Computed values

| Formula | Method | Remark | Result |
|---|---|---|---|
| a-Ti₀.₅Zr₀.₃₆Si₀.₁₄O₂ | r2SCAN+rVV10 | a learned potential made the glass | vibrational specific heat (harmonic, T = 100 K) 0.212 J/(g K); vibrational specific heat (harmonic, T = 150 K) 0.341 J/(g K); vibrational specific heat (harmonic, T = 200 K) 0.443 J/(g K); vibrational specific heat (harmonic, T = 250 K) 0.521 J/(g K); vibrational specific heat (harmonic, T = 300 K) 0.579 J/(g K); vibrational specific heat (harmonic, T = 400 K) 0.657 J/(g K) |
| a-Sn₀.₀₈As₀.₅Sb₀.₁₂Te₀.₃ | r2SCAN+rVV10 | a learned potential made the glass | vibrational specific heat (harmonic, T = 100 K) 0.191 J/(g K); vibrational specific heat (harmonic, T = 150 K) 0.219 J/(g K); vibrational specific heat (harmonic, T = 200 K) 0.231 J/(g K); vibrational specific heat (harmonic, T = 250 K) 0.237 J/(g K); vibrational specific heat (harmonic, T = 300 K) 0.241 J/(g K); vibrational specific heat (harmonic, T = 400 K) 0.245 J/(g K) |
| amorphous Si54Zr25Al21 oxynitride with 51% N | r2SCAN+rVV10 | a learned potential made the glass | vibrational specific heat (harmonic, T = 500 K) 0.768 J/(g K); vibrational specific heat (harmonic, T = 600 K) 0.813 J/(g K) |
| amorphous Fe56B31Sc13 | r2SCAN | a learned potential made the glass | vibrational specific heat (harmonic, T = 500 K) 0.570 J/(g K); vibrational specific heat (harmonic, T = 600 K) 0.583 J/(g K) |
| amorphous Ni₀.₈₂Al₀.₀₅P₀.₁₃ alloy | r2SCAN | a learned potential made the glass | vibrational specific heat (harmonic, T = 500 K) 0.449 J/(g K); vibrational specific heat (harmonic, T = 600 K) 0.454 J/(g K) |
| a-Ge₀.₂₈Sb₀.₁₇Se₀.₅₅ | r2SCAN+rVV10 | a learned potential made the glass | vibrational specific heat (harmonic, T = 100 K) 0.214 J/(g K); vibrational specific heat (harmonic, T = 150 K) 0.251 J/(g K); vibrational specific heat (harmonic, T = 200 K) 0.268 J/(g K); vibrational specific heat (harmonic, T = 250 K) 0.277 J/(g K); vibrational specific heat (harmonic, T = 300 K) 0.282 J/(g K); vibrational specific heat (harmonic, T = 400 K) 0.288 J/(g K) |
| amorphous Co₀.₇₇Y₀.₂₃ alloy | r2SCAN | a learned potential made the glass | vibrational specific heat (harmonic, T = 100 K) 0.244 J/(g K); vibrational specific heat (harmonic, T = 150 K) 0.305 J/(g K); vibrational specific heat (harmonic, T = 200 K) 0.334 J/(g K); vibrational specific heat (harmonic, T = 250 K) 0.349 J/(g K); vibrational specific heat (harmonic, T = 300 K) 0.357 J/(g K); vibrational specific heat (harmonic, T = 400 K) 0.367 J/(g K) |
| amorphous Co₀.₆₅Zr₀.₁₅Fe₀.₁₄B₀.₀₆ alloy | r2SCAN | a learned potential made the glass | vibrational specific heat (harmonic, T = 100 K) 0.229 J/(g K); vibrational specific heat (harmonic, T = 150 K) 0.303 J/(g K); vibrational specific heat (harmonic, T = 200 K) 0.342 J/(g K); vibrational specific heat (harmonic, T = 250 K) 0.363 J/(g K); vibrational specific heat (harmonic, T = 300 K) 0.377 J/(g K); vibrational specific heat (harmonic, T = 400 K) 0.391 J/(g K) |
| a-In₀.₁₇Ge₀.₂₂Te₀.₆₁ | r2SCAN+rVV10 | a learned potential made the glass | vibrational specific heat (harmonic, T = 100 K) 0.178 J/(g K); vibrational specific heat (harmonic, T = 150 K) 0.199 J/(g K); vibrational specific heat (harmonic, T = 200 K) 0.207 J/(g K); vibrational specific heat (harmonic, T = 250 K) 0.212 J/(g K); vibrational specific heat (harmonic, T = 300 K) 0.214 J/(g K); vibrational specific heat (harmonic, T = 400 K) 0.217 J/(g K) |
| a-Hf₀.₄₄Zr₀.₄Y₀.₁₆O₁.₉₂ | r2SCAN+rVV10 | a learned potential made the glass | vibrational specific heat (harmonic, T = 500 K) 0.409 J/(g K); vibrational specific heat (harmonic, T = 600 K) 0.422 J/(g K) |
| amorphous Ni₀.₄₁Cu₀.₂₄Al₀.₂₃P₀.₁₂ alloy | r2SCAN | a learned potential made the glass | vibrational specific heat (harmonic, T = 100 K) 0.261 J/(g K); vibrational specific heat (harmonic, T = 150 K) 0.355 J/(g K); vibrational specific heat (harmonic, T = 200 K) 0.408 J/(g K); vibrational specific heat (harmonic, T = 250 K) 0.439 J/(g K); vibrational specific heat (harmonic, T = 300 K) 0.457 J/(g K); vibrational specific heat (harmonic, T = 400 K) 0.477 J/(g K) |
| amorphous Co66B18Hf16 | r2SCAN | a learned potential made the glass | vibrational specific heat (harmonic, T = 500 K) 0.341 J/(g K); vibrational specific heat (harmonic, T = 600 K) 0.346 J/(g K) |